## stillwellite-type barium borophosphate
r2SCAN+U, at the ground state's structure results
estimated depth of the Ce³⁺ 5d level below the conduction band edge: 2.32 eV